DFT results

[HISS] Y6MnSn2 in P-62m, (10-10) surface, 7.0 Å film: D(E) averaged from about 0.2 eV below to about 0.2 eV above E_F = 0.430 states/eV per atom, near-E_F spin polarization = -60.76 %, largest atomic spin magnetic moment = 4.492 μ_B
[r²SCAN+rVV10] tetragonal BaTe2(101) with a tetragonal YVO4(110) overlayer: work of separation = 0.578 J m⁻², shortest interfacial contact distance = 2.62 angstrom, interface dipole (ID) = 1.02 eV
[r²SCAN+U] CrLaMnO6 in #163: net magnetization = 0.44 μB/atom
[HSE06] AmCeCl6 in #174: largest absolute integrated magnetization in any Am atomic sphere = 5.82 μ_B, largest absolute integrated magnetization in any Ce atomic sphere = 0.99 μ_B
[r²SCAN+rVV10 shifted to the HSE06 gap] C5H8N4O2 in #29: n_a(589 nm) = 1.70, b-axis refractive index at 589 nm = 1.71, index of refraction along c at a wavelength of 589 nm = 1.52
[r2SCAN] YMnC2 in P63/mmc: Y 4d PDOS per atom integrated over occupied states = 2.1, DOS-weighted average of E − E_F over occupied Y 4d states = -3.45 eV, Mn 3d PDOS per atom integrated over occupied states = 5.5, DOS-weighted average of E − E_F over occupied Mn 3d states = -2.75 eV, C 2p PDOS per atom integrated over occupied states = 3.4, DOS-weighted average of E − E_F over occupied C 2p states = -4.79 eV
[r2SCAN] SrLaOsO6 in P-31c: net magnetization = 0.11 μB/atom
[r²SCAN+rVV10] Fm-3m LaSe(100) on Fm-3m Cu(111), fit 2: work of separation = 1.74 J m⁻², shortest interfacial contact distance = 2.74 angstrom, Φ(LaSe) − Φ(Cu) = -2.69 eV
[r2SCAN] AlPt6Ta in #123: absolute value of eQV_zz/h at the aluminum nucleus = 0.566 MHz, highest nuclear quadrupole resonance frequency of aluminum = 0.170 MHz
[r²SCAN+rVV10 with HSE06 band edges] InSiTe3 in C2/m, In vacancy, in the growth that favours it most (remark: further charges may be stable): formation energy (charge +3, Fermi level at VBM) = 1.24 eV, formation energy (charge +2, Fermi level at VBM) = 1.15 eV, formation energy (charge +1, Fermi level at VBM) = 1.32 eV, formation energy (charge 0, Fermi level at VBM) = 1.91 eV, formation energy (charge -1, Fermi level at VBM) = 2.52 eV, formation energy (charge -2, Fermi level at VBM) = 2.90 eV
[r2SCAN] Na2LiBa4AgTe4F4 in P222: E_form = -2.45 eV per atom
[r2SCAN] promethium sesquioxide in #164, at 300 K: phonon frequency below which 50% of the heat is carried = 68 cm-1, phonon frequency below which 90% of the heat is carried = 278 cm-1
[HSE06] CaMn2Sn2 in I4/mmm, on the lattice of BaMn2Sn2: net magnetization = 0.00 μB/atom
[r²SCAN+rVV10] Cs2Te2Zn in #72: density-of-states mass of conduction electrons = 3.8 mₑ, N_C (300 K) = 1.8e+20 cm⁻³, gap to the next-higher conduction band = 0.24 eV, hole effective mass = 1.6 mₑ, hole DOS mass m_dh = 4.8 mₑ, effective density of states at the valence band edge at 300 K = 2.6e+20 cm⁻³
[r²SCAN+rVV10] BaCl8Cs4K3 in #166: N(E_F) = 0.33 per eV per atom
[r2SCAN] Au5BiZn in #123: DOS(E_F) (with SOC) = 0.27 per eV per atom
[PET-OMat-S (machine-learned potential)] CuMg3N in #221: bulk modulus B = 73 GPa
[r²SCAN+rVV10] amorphous (SiO2)0.48(PbO)0.52 (remark: a learned potential made the glass): dielectric constant (electronic part) = 3.57, static dielectric constant ε_0 = 12.8
[r²SCAN+rVV10] AgCs2Sb in #63: main component V_zz of the EFG tensor at Sb = -10.3 ×10²¹ V/m², asymmetry parameter of the electric field gradient at Sb = 0.62, absolute value of eQV_zz/h at the antimony nucleus = 135 MHz, highest nuclear quadrupole resonance frequency of antimony = 38.2 MHz
[r2SCAN] AlO6Pb2Ta in #225: lowest optical phonon frequency at Γ (imaginary shown as negative) = 28.92 cm-1
[r²SCAN+rVV10] rhombohedral RbSmS2(10-14) with a monoclinic Ta2O5(100) overlayer: work of separation = 0.68 J m⁻², shortest interfacial contact distance = 2.38 angstrom, interface dipole (ID) = 0.94 eV
[r²SCAN+rVV10] H4KLiN2 in #62: density-of-states mass of conduction electrons = 0.51 mₑ, N_C (300 K) = 9.1e+18 cm⁻³, gap to the next-higher conduction band = 0.82 eV, hole effective mass = 2.4 mₑ, hole DOS mass m_dh = 5.7 mₑ, effective density of states at the valence band edge at 300 K = 3.4e+20 cm⁻³
[r²SCAN with HSE06 band edges] BaB2Se6 in Cmce, Ba vacancy, in the growth that favours it most (remark: further charges may be stable): formation energy (charge +1, Fermi level at VBM) = 2.03 eV, formation energy (charge 0, Fermi level at VBM) = 1.86 eV, formation energy (charge -2, Fermi level at VBM) = 3.08 eV
[r2SCAN] GeMg2Rh in #194: partial DOS of Rh 4d states at E_F per eV and Rh atom = 0.29, partial DOS of Ge 4s states at E_F per eV and Ge atom = 0.033, partial DOS of Ge 4p states at E_F per eV and Ge atom = 0.36